{"compound": "BaCu3O4", "space_group": "Cmmm", "system": "+4.5% [001] uniaxial strain, lateral dimensions fixed", "method": "PBEsol", "wavenumber of the lowest-lying optical phonon at the Brillouin zone centre (negative if imaginary) [cm-1]": 91.63}
{"compound": "CsGeSbI6", "space_group": "P312", "system": "at 4 GPa", "method": "LDA", "wavenumber of the lowest-lying optical phonon at the Brillouin zone centre (negative if imaginary) [cm-1]": -34.39}
{"compound": "MgCd4Se5", "space_group": "I-4", "method": "r2SCAN", "wavenumber of the lowest-lying optical phonon at the Brillouin zone centre (negative if imaginary) [cm-1]": 48.92}
{"compound": "AlB3As4", "space_group": "R3m", "system": "at 8 GPa", "method": "MACE-MPA-0 (machine-learned potential)", "wavenumber of the lowest-lying optical phonon at the Brillouin zone centre (negative if imaginary) [cm-1]": 59.98}
{"compound": "Rb3WO3F3", "space_group": "R3", "method": "r2SCAN+D3(BJ)", "wavenumber of the lowest-lying optical phonon at the Brillouin zone centre (negative if imaginary) [cm-1]": 53.20, "mean electronic dielectric constant ε_∞": 2.433, "isotropically averaged refractive index n(λ → ∞)": 1.560, "birefringence (n_e − n_o)": -0.059}
{"compound": "AgCuAl6", "space_group": "Fm-3m", "method": "HSE03", "wavenumber of the lowest-lying optical phonon at the Brillouin zone centre (negative if imaginary) [cm-1]": 59.02}
{"compound": "Au3GeBi2", "space_group": "I4/mmm", "method": "HSE12s", "wavenumber of the lowest-lying optical phonon at the Brillouin zone centre (negative if imaginary) [cm-1]": -49.95}
{"compound": "CsNa2Sb", "space_group": "Fm-3m", "method": "AM05", "wavenumber of the lowest-lying optical phonon at the Brillouin zone centre (negative if imaginary) [cm-1]": 59.41}
{"compound": "LaCu2Ga", "space_group": "R-3m", "method": "HSE06", "wavenumber of the lowest-lying optical phonon at the Brillouin zone centre (negative if imaginary) [cm-1]": 56.50}
{"compound": "SiGe", "space_group": "R-3m", "method": "r2SCAN", "wavenumber of the lowest-lying optical phonon at the Brillouin zone centre (negative if imaginary) [cm-1]": 60.29}
{"compound": "In2O3", "space_group": "C2/m", "system": "+1.5% uniaxial strain along [100]", "method": "r2SCAN", "wavenumber of the lowest-lying optical phonon at the Brillouin zone centre (negative if imaginary) [cm-1]": 69.97}
{"compound": "Sn3InN", "space_group": "Pm-3m", "method": "HSE06", "wavenumber of the lowest-lying optical phonon at the Brillouin zone centre (negative if imaginary) [cm-1]": -234.2}
{"compound": "TaPd6Al", "space_group": "P4/mmm", "method": "PET-OMat-S (machine-learned potential)", "wavenumber of the lowest-lying optical phonon at the Brillouin zone centre (negative if imaginary) [cm-1]": 99.50}
{"compound": "Ca6MgCd3In2", "space_group": "I4mm", "method": "SevenNet-0 (machine-learned potential)", "wavenumber of the lowest-lying optical phonon at the Brillouin zone centre (negative if imaginary) [cm-1]": 34.57}
{"compound": "Sc4GeO8", "space_group": "C2/m", "method": "PBEsol", "wavenumber of the lowest-lying optical phonon at the Brillouin zone centre (negative if imaginary) [cm-1]": 102.0, "mean electronic dielectric constant ε_∞": 4.442, "isotropically averaged refractive index n(λ → ∞)": 2.107}
{"compound": "FeGa", "space_group": "Cmcm", "method": "r2SCAN", "remark": "not the ground state", "wavenumber of the lowest-lying optical phonon at the Brillouin zone centre (negative if imaginary) [cm-1]": 77.13}
{"compound": "Au2CdSiSe2Te2", "space_group": "C2", "method": "SevenNet-0+D3(BJ) (machine-learned potential)", "wavenumber of the lowest-lying optical phonon at the Brillouin zone centre (negative if imaginary) [cm-1]": 19.37}
{"compound": "In2AlP2Sb", "space_group": "P3m1", "method": "r2SCAN", "wavenumber of the lowest-lying optical phonon at the Brillouin zone centre (negative if imaginary) [cm-1]": 47.53, "average lattice thermal conductivity at room temperature [W/m-K]": 34.47, "phonon thermal conductivity perpendicular to the c-axis at room temperature [W/m-K]": 36.89, "direction-averaged lattice contribution to the thermal conductivity at room temperature with every element isotopically pure [W/m-K]": 34.81}
{"compound": "Pd6PbSb", "space_group": "P4/mmm", "method": "PET-OMAD-S (machine-learned potential)", "wavenumber of the lowest-lying optical phonon at the Brillouin zone centre (negative if imaginary) [cm-1]": 56.92}
{"compound": "KGaTe2", "space_group": "I4/mcm", "method": "HSE06", "wavenumber of the lowest-lying optical phonon at the Brillouin zone centre (negative if imaginary) [cm-1]": 59.30}
{"compound": "MoAl2", "space_group": "Cmmm", "method": "PBEsol", "wavenumber of the lowest-lying optical phonon at the Brillouin zone centre (negative if imaginary) [cm-1]": 140.1}
{"compound": "Co2IrSi3", "space_group": "P4/mmm", "method": "PBEsol", "wavenumber of the lowest-lying optical phonon at the Brillouin zone centre (negative if imaginary) [cm-1]": 83.32}
{"compound": "BaSrCdAs2", "space_group": "Cmc21", "system": "cell parameters taken from BaSrMgAs2", "method": "PBEsol", "wavenumber of the lowest-lying optical phonon at the Brillouin zone centre (negative if imaginary) [cm-1]": 61.05}
{"compound": "FeNi7B4", "space_group": "Cmm2", "method": "HSE06", "remark": "doubtful", "wavenumber of the lowest-lying optical phonon at the Brillouin zone centre (negative if imaginary) [cm-1]": 96.27}